compound  space group  case  theory  remark  result
Cl12LuRb4Sb  #123  -  r2SCAN+rVV10  -  conduction-band density-of-states effective mass 1.4 m0; conduction band effective density of states N_c at 300 K 4.2e+19 cm⁻³; spacing of the two lowest CBs 3.85 eV; m_h 1.8 m0; m_h* (DOS) 4.4 m0; effective density of states in the valence band at 300 K 2.3e+20 cm⁻³
BiLa3O7  #63  -  HSE06  -  optical dielectric constant 4.26; refractive index 2.06; optical birefringence 0.032; sub-gap reflectivity R 0.121; electronic polarizability α_e 21.5 Å³ per formula unit
Al4Ge2La2Ni(100) slab  #139  6.3 Å film  r²SCAN  -  surface energy per unit area 1.09 J/m2
AgMgSc  #62  -  r²SCAN  -  DOS at E_F 0.79 per eV per atom
C16H14O6Zn  #4  -  r2SCAN+rVV10 shifted to the HSE06 gap  -  static refractive index n(0) 1.85; optical dielectric constant 3.43; index of refraction n for 589 nm light 1.94; birefringence Δn at long wavelengths 0.402; optical birefringence at 589 nm 0.551; V-number 11
Pb3S2Se(100) slab  #71  6.3 Å film  LDA  doubtful: it includes the strain energy of another functional's geometry  surface energy per unit area 0.73 J/m2
monoclinic HfO2  P21/c  Y on Hf's site  HSE06  shallow levels aren't counted  lowest stable q -1 e
YNi3Si2  C2/m  (001) surface  r²SCAN  -  surface energy per unit area 1.97 J/m2
ZnPo  P63mc  -  PBEsol  -  ΔH_f -0.15 eV per atom
AlInZr  #141  -  r²SCAN  -  imaginary part of the interband dielectric function at 3 eV 17; imaginary part of the interband dielectric function at 5 eV 12
As2Ga5P3  #5  -  HSE06  -  a 12.41 angstrom; cell parameter along the b axis 5.550 angstrom; unit-cell parameter c 8.773 angstrom; ρ 4.596 g cm⁻³; mean distance to the closest neighbouring atom 2.386 angstrom; angle between the a and c axes of the conventional cell 135.0 degrees
BH4K(110) slab  #137  outermost layer 2 H, subsurface KB, from the bulk band edges  HSE06  -  E_vac − E_CBM 0.27 eV
Mg2Nb2O8V  #15  -  HSE06  -  size of the largest magnetic moment inside any vanadium atomic sphere 2.18 μB
Cl2Te3  #14  neutral Te-site vacancy (VTe), site 4e at 0.01 0.25 0.41, Te-rich  r2SCAN+rVV10  -  total moment difference (final − initial) 0.0 μB
CuCdZnF6  C2/c  -  r2SCAN+U  -  magnetic moment 0.00 μB/atom
PuMg2Bi2  P-3m1  -  HSE06  -  calculated spin-resolved band gap (one channel) 1.19 eV
RuSi2  #64  at 300 K  r²SCAN  -  phonon frequency at which cumulative κ_lat reaches 50% of the total 98 1/cm; phonon frequency at which cumulative κ_lat reaches 90% of the total 223 1/cm
C8H5NO6  C2/c  -  r2SCAN+rVV10  -  minimum H–O interatomic distance 1.01 angstrom; minimum C–H interatomic distance 1.08 angstrom; minimum O–N interatomic distance 1.22 angstrom; minimum C–O interatomic distance 1.23 angstrom; NN C–C separation 1.39 angstrom
Sr5Ga2Sn  I4/mcm  -  r²SCAN  -  magnetic moment 0.17 μB/atom
Ge4Ni2Pd  #166  +1.5% biaxial strain in the (0001) plane  r²SCAN  without LO-TO splitting  ω_max(Γ) 266 1/cm
AsAuC  #186  -  r2SCAN+rVV10  -  magnetic moment 0.00 μB/atom
InPbPd  #46  -  LDA  -  calculated bandgap 0.00 eV
C2GdKO6(010) slab  #26  -  r²SCAN  -  surface energy per unit area 0.54 J/m2
Co9NdSi4  #140  -  r²SCAN  -  DOS at E_F 0.38 per eV per atom